Simulation summary

At the DFT (r2SCAN) level, YNi2Zn4 [I4/mmm] shows a basal-plane resistivity due to electron-phonon scattering at 300 K of 13.60 μΩ·cm, a c-axis electron-phonon resistivity at 300 K of 21.69 μΩ·cm, an electron-phonon coupling strength λ of 0.254 and a conduction-electron mean free path at 300 K of 8.957 nm.